Simulation summary

crystal	symmetry	theory	result
Ni3AuSe	Pm-3m	r2SCAN meta-GGA	energy of formation 0.38 eV per atom
Fm-3m Ir(111) on P6/mmm YSi2(11-20)	-	r²SCAN+rVV10	work of separation 3.78 J/m²; shortest distance across 2.30 Å; contact potential 1.83 eV
V5Cr4Zn	P4/mmm	r2SCAN meta-GGA	lattice constant a 2.929 Å; lattice constant c 14.53 Å; density 7.036 g/cm³; mean distance to the nearest neighbour 2.498 Å; shortest distance between two atoms 2.442 Å
MgAu$_{2}$	Cmcm, No. 63	r2SCAN meta-GGA	energy of formation -0.47 eV per atom